Computed values

r2SCAN+rVV10 gives Cs2RbOCl [Cmcm] a calculated band gap of 1.56 eV.
r2SCAN+U predicts that K2MgNp3O12 [P-1] has a calculated band gap of 1.47 eV.
HSE12 predicts that TaC [P-62m] has a calculated band gap of 0.00 eV.
r²SCAN predicts that V3CrPt12 [P4/mmm] has a calculated band gap of 0.00 eV.